First-principles data

Q: What does r²SCAN+rVV10 give for C10H6Cl6CoN2 (P-4b2)?
A: The bulk modulus is 17 GPa.

Task: estimate the r²SCAN+rVV10 result for Pr2CeK3Se6 (C2/m) (remark: 4f levels left out).
Answer: energy above hull 0.0 meV/atom, density 4.52 g/cm³ and net moment without the 4f moments of Pr 1 μB per formula unit